Compound	Symmetry	Case	Functional	Result
monoclinic Hf1 S1 Se3 Ti1	C2/m	sheet, thickness 1 layer	r2SCAN+D3(BJ)	cleavage energy E_cl 0.37 J/m^2
CaLa3Ni2Si2	P1	on the lattice of CaLa3Pt2Si2	r2SCAN+rVV10	theoretical VBM–CBM gap 0.00 eV
rhombohedral Ta5 V2	R-3m	-	PET-OMat-S (machine-learned potential)	Voigt–Reuss–Hill shear modulus 31.75 GPa; E_VRH 89.96 GPa; elastic stiffness constant C11 223.2 GPa; elastic stiffness constant C12 156.1 GPa; elastic stiffness constant C13 161.9 GPa; elastic stiffness constant C33 214.9 GPa
orthorhombic Co1 Mn1 Ni4	Pmm2	-	PBEsol+SOC	magnetic moment per atom 1.22 Bohr magnetons per atom
tetragonal Ge1 Hf4 Si1	I422	-	DFT (PBEsol)	bulk modulus B 146 GPa
Na2HgSiS4	I-42m	-	HISS	lowest ω_opt(Γ) (< 0 if imaginary) 52.70 cm^-1
trigonal Ba1 Ca2 P2	P-3m1	holes	HSE06 + spin-orbit coupling	maximum S²σ/τ at 300 K 25 ×10¹⁰ W/(m K² s); maximum S²σ/τ at 600 K 36 ×10¹⁰ W/(m K² s); maximum S²σ/τ at 900 K 38 ×10¹⁰ W/(m K² s)
tetragonal Ag2 B1 In1 S4	I-4	(102) surface, S-terminated, with Ag2InBS2 beneath	DFT (r2SCAN)	averaged surface energy E_surf 0.40 J/m^2; position of filled surface states above the valence band edge 0.30 eV; mean direction-averaged surface stress (tensile positive) 0.1 N/m